{"compound": "In2Ga2TeSe5", "space_group": "Cm", "method": "PBEsol+D3", "remark": "doubtful: it includes the strain energy of another functional's geometry", "alloy formation enthalpy from the Cmc21 parent compounds InGaSe₃ and InGaTe₃ [meV/atom]": 3.170}